DFT results

## MnFe2AlC (C2/m)
r2SCAN results
net magnetization: 0.0 μB per atom

## FeZn2 (I4/mmm), spins 120° spiral
LDA results
net magnetization: 0.0 μB per atom

## Fe₂Nb₅Ta (I4/mmm)
PBEsol results
net magnetization: 0.1 μB per atom

## Tl2Ge5S6 (P21/c)
vdW-DF3-opt2 results
net magnetization: 0.0 μB per atom

## SnPd₅Ti₆ (Cmmm)
r2SCAN results
net magnetization: 0.0 μB per atom

## Pu₂LiKS₄ (Cmcm)
r2SCAN results
net magnetization: 1.2 μB per atom

## NbRbO₃ (Cmcm)
r²SCANh results
net magnetization: 0.0 μB per atom

## Be₃Co (Immm)
r2SCAN results
net magnetization: 0.0 μB per atom

## Zn3Mo2N4 (P-3m1)
r2SCAN results
net magnetization: 0.0 μB per atom

## Sc₄YSi₄ (P2₁2₁2₁)
r2SCAN results
net magnetization: 0.1 μB per atom

## Ni₄PdLa (Cmmm)
optB88-vdW results
net magnetization: 0.2 μB per atom

## Re₂BaC₂ (I4/mmm)
r2SCAN results
net magnetization: 0.0 μB per atom

## RbLuS₂O₈ (P2/c)
r2SCAN results
net magnetization: 0.0 μB per atom

## CaNiTiP₃O₁₂ (R3c)
r²SCAN+U results
net magnetization: 0.1 μB per atom

## NbO₂ (I4/mmm)
r²SCANh results
net magnetization: 0.0 μB per atom

## Rh₂PrSi₂ (I4/mmm)
r2SCAN results
remark: 4f moments left out
net magnetization: 0.0 μB per atom

## Co₂O₃H₃Br (C2/m)
r²SCAN+U results
net magnetization: 0.3 μB per atom

## Ga₅Cr₃Sr (P4/nmm)
r2SCAN results
remark: the magnetic order is undecided
net magnetization: 0.0 μB per atom

## InCrFBr2 (P4/mmm)
vdW-DF2 results
net magnetization: 0.8 μB per atom

## Cu3Au-type Pt₃Ti
r2SCAN results
net magnetization: 0.0 μB per atom

## Tc₂La₂O₉ (P-1)
r2SCAN results
net magnetization: 0.0 μB per atom

## K2Mg2Cd15 (R-3m)
r2SCAN results
net magnetization: 0.0 μB per atom

## MnCoCsCl₆ (C2)
r²SCAN+U+rVV10 results
net magnetization: 0.0 μB per atom

## V₈Ti₃MnO₂₈ (R-3)
r2SCAN results
net magnetization: 0.0 μB per atom